DFT results

1. monoclinic RuV₅Te₁₂ [C2/m]: r2SCAN+rVV10 net spin magnetisation including spin-orbit coupling 7.39 μB per formula unit
2. triclinic VSiO(PO₄)₂ [P1̄]: r2SCAN+U (remark: the magnetic order is undecided) largest local moment 0.71 Bohr magnetons, magnetic polarization J 0.00 T, magnetic energy difference ΔE = E_other − EFM (lowest-energy other order) 0.0 meV per magnetic atom
3. monoclinic Ac₅Ru₂O₁₂ [C2/m]: HSE theoretical electronic band gap 1.77 eV
4. Pb₂ZrTiO₆(110) [perovskite (100)] with an InPS₄(100) overlayer: r2SCAN+rVV10 interface separation energy 0.29 J m⁻², smallest cross-interface atomic separation 2.76 Å, potential step due to the interface dipole -0.31 eV
5. orthorhombic ZnP₂ (zinc diphosphide) [Pna2₁]: r²SCAN C11 136 GPa, C12 48.8 GPa, C13 48.8 GPa, C22 129 GPa, C23 55.5 GPa, C33 124 GPa
6. orthorhombic Na₂Sb(SO₄)F₃ [Cmce]: r²SCAN K/G 2.32, longitudinal acoustic velocity 4.00 km s⁻¹, transverse elastic wave velocity vt 2.09 km s⁻¹, average acoustic velocity 2.34 km s⁻¹, Debye temperature θD 292 K, minimum lattice thermal conductivity 0.80 W/(m K)
7. monoclinic MgZn₃SeSTe₂ [Cm]: GLLB-SC CBM effective mass 0.14 m₀
8. GaGe₂Bi, film with its surfaces parallel to the (110) planes, thickness t ≈ 8 Å: WC electronic DOS in a window of about ±0.2 eV centered on the Fermi energy 0.219 states/eV per atom
9. (010) monoclinic K₄P₂O₆·4H₂O surface [Cc]: r2SCAN+rVV10 valence band maximum below the vacuum level 5.07 eV
10. tetragonal LaYSn₆ [P4/mmm]: r²SCAN interband contribution to ε2 at 3 eV 12, interband contribution to ε2 at 5 eV 7.4
11. monoclinic KLiBeCl₄ [P2₁/m]: r²SCAN nearest-neighbour Be–Cl distance 2.00 Å, nearest-neighbour Li–Cl distance 2.38 Å, nearest-neighbour K–Cl distance 3.19 Å
12. CaLa2IrO6 [P-1]: r²SCAN mass density 6.69 g/cm3, decomposition energy (negative if stable) 52 meV per atom, cohesive energy (E_coh) 6.17 eV atom⁻¹
13. hexagonal Co₃Si [P6₃/mmc]: r²SCAN perceptual lightness L* 83, a* value -1, b* coordinate in CIELAB colour space 3, C*ab 3
14. triclinic Ag₂OF₃ [P1̄]: r2SCAN+rVV10 electron density-of-states effective mass 5.1 m₀, effective conduction band density of states (300 K) 2.9e+20 per cm³, energy distance to the next-lowest conduction band with the same spin orientation 0.06 eV, hole effective mass 8.4 m₀, mh* (DOS) 9.4 m₀, effective density of states in the valence band at 300 K 7.3e+20 per cm³
15. cubic TaFe₄Sn [F4̄3m]: r²SCAN shear modulus G 87.1 GPa, Young's modulus (Y) 224 GPa, lateral contraction ratio ν 0.28, mass density 10.4 g/cm3, incompressibility K 172 GPa, A^U 0.18
16. Ba2HfF8 [Cm]: r²SCAN energy above the ground-state hull 59 meV per atom, cohesive energy (E_coh) 5.76 eV atom⁻¹, mass density 5.92 g/cm3, formation energy with SOC -4.171 eV atom⁻¹